First-principles data

PtHgF6 (space group R-3) was studied in DFT (r2SCAN), where its unit cell volume (hexagonal axes) equals 339.1 Å³ and its number of atoms in the cell equals 24. Within EAM (force field), L12 Co<sub>3</sub>Pt is found to have a unit cell volume of 47.45 Å³ and a number of formula units Z of 1. Within WC, ZrSiO4 (space group P-6m2) is found to have a cell volume V (12 atoms) of 279.8 Å³ and a volume per atom of 23.32 Å³. nevskite (bismuth monoselenide) (space group P-3m1) was studied in r2SCAN+rVV10, where its cell volume V equals 360.6 Å³ and its number of formula units Z equals 6. Within r2SCAN+D3(BJ), In<sub>3</sub>Ga<sub>3</sub>SeTe<sub>5</sub> (space group Cm) is found to have a unit cell volume of 769.6 Å³, a number of atoms in the cell of 24 and a volume per atom of 32.07 Å³. Rb<sub>2</sub>MgZn<sub>2</sub>Se<sub>4</sub> (space group C2/m) was studied in hybrid DFT (HSE06), where its unit cell volume equals 484.0 Å³ and its number of formula units Z equals 2. InAl<sub>5</sub>N<sub>6</sub> (space group Cm) was studied in PET-OMAD-S (machine-learned potential), where its unit cell volume (24 atoms) equals 269.5 Å³. MgIn<sub>2</sub>SiO<sub>6</sub> (space group R-3) was studied in DFT-PBEsol, where its conventional cell volume (hexagonal axes) equals 307.7 Å³ and its number of atoms in the cell equals 30.